Computed values

We ran HSE on Ir vacancy in Hf2RhIrAs2 [Pm] (site 1b at 0.69 0.5 0.56) and found that its donor level (+/0) above Ev is 0.56 eV and its donor level (+/0) below Ec is 0.00 eV. When the F(Te) defect in tetragonal Ga4GeSb2Te [I-42m] is calculated with DD-RSH-CAM, the transition level (+/−) above Ev is 0.64 eV and the transition level (+/−) below Ec is 0.28 eV. When the V(Ga) defect in orthorhombic perovskite LaGaO3 is calculated with HSE (remark: further charges may be stable), the triple donor level (3+/2+) above Ev is 0.46 eV, the triple donor level (3+/2+) below Ec is 4.96 eV, the double donor level (2+/+) above Ev is 0.63 eV, the double donor level (2+/+) below Ec is 4.79 eV, the transition level (+/3−) above Ev is 1.30 eV and the transition level (+/3−) below Ec is 4.11 eV. We ran HSE on a vanadium-for-Cd substitution in orthorhombic Cd2BeO3 [Cmc21] and found that its triple donor level (3+/2+) above Ev is 1.06 eV and its triple donor level (3+/2+) below Ec is 1.09 eV. We ran r²SCAN on the H(i) defect in a-La2Si2O7 (site-averaged) (remark: the same calculation in HSE06 failed its lab check; a learned potential made the glass) and found that its donor level (+/0) above Ev is 4.20 eV, its acceptor level (0/−) above Ev is 1.67 eV and its transition level (+/−) above Ev is 2.93 eV. When the O(i) defect in monoclinic ZrSi2O6 [C2/c] is calculated with r2SCAN with HSE06 band edges, the donor level (+/0) above Ev is 1.55 eV, the donor level (+/0) below Ec is 5.23 eV, the acceptor level (0/−) above Ev is 3.25 eV, the acceptor level (0/−) below Ec is 3.53 eV, the double acceptor level (−/2−) above Ev is 3.75 eV and the double acceptor level (−/2−) below Ec is 3.03 eV. We ran HSE on the Al(C)–O(C) pair in cubic C [Fd-3m] and found that its donor level (+/0) above Ev is 1.02 eV, its donor level (+/0) below Ec is 4.28 eV, its acceptor level (0/−) above Ev is 2.97 eV, its acceptor level (0/−) below Ec is 2.33 eV, its double acceptor level (−/2−) above Ev is 4.65 eV and its double acceptor level (−/2−) below Ec is 0.66 eV. When the Li(Sr) defect in tetragonal SrCaO2 [I41/amd] is calculated with DD-RSH-CAM (remark: further charges may be stable), the acceptor level (0/−) above Ev is 1.93 eV and the acceptor level (0/−) below Ec is 4.75 eV.